First-principles data

With rVV10, we obtain for the tungsten niobium carbide W$_3$NbC$_4$ (space group Cmm2, No. 35) a formation energy of -0.1 eV/atom. Calculations on the manganese phosphide Mn$_3$P$_4$ (space group C2/m, No. 12) with r2SCAN meta-GGA yield a resistivity times mean free path along worst axis of 37.8 ×10⁻¹⁶ Ω m².